DFT results

Task: estimate the Meep, on r²SCAN+U with the gap of HSE06 result for triclinic BiV$_{5}$O$_{10}$ [P1].
Answer: polarization contrast ratio of the wire grid at a wavelength of 193 nm 38.7 dB and wire grid polariser transmission at 193 nm 27 %